ordered Ge<sub>0.25</sub>Si<sub>0.75</sub> (P3m1, #156)
functional: HSE06
calculated energy band gap: 0.9 eV

AlCuPd<sub>2</sub>Mg<sub>2</sub>Y<sub>3</sub> (Amm2, #38)
functional: r2SCAN
interband contribution to ε<sub>2</sub> at 0.5 eV: 104
interband contribution to ε<sub>2</sub> at 0.75 eV: 57
interband contribution to ε<sub>2</sub> at 1 eV: 33
interband contribution to ε<sub>2</sub> at 1.25 eV: 22
interband contribution to ε<sub>2</sub> at 1.5 eV: 19
interband contribution to ε<sub>2</sub> at 2 eV: 17